Simulation summary

DFT (r2SCAN) predicts that ZrVSi (space group P4/nmm) (remark: the magnetic order is undecided) has a net magnetic moment of 0.00 μB per formula unit.